{"formula": "ZrTiN2", "sg": "P4/mmm", "xc": "PBEsol", "polycrystalline longitudinal sound velocity [km s⁻¹]": 8.846, "transverse wave speed cT in a polycrystalline solid [km s⁻¹]": 5.163, "Debye temperature derived from elastic moduli [K]": 773.5}
{"formula": "TiRuAl", "sg": "No. 107", "xc": "MACE-MPA-0 (machine-learned potential)", "remark": "without LO-TO splitting", "maximum zone-center phonon frequency (no LO-TO splitting) [cm-1]": 307}
{"formula": "(11-20)-oriented LaLuCO surface", "sg": "No. 160", "case": "7.1 Å thick", "xc": "PBEsol", "mean nearest-neighbour distance [Å]": 2.226, "distance between the top and bottom atomic planes of the slab [Å]": 5.694, "shortest nearest-neighbor distance [Å]": 2.137}
{"formula": "PdPt2Si6", "sg": "No. 139", "xc": "r²SCAN", "net magnetization [Bohr magnetons per atom]": 0.00}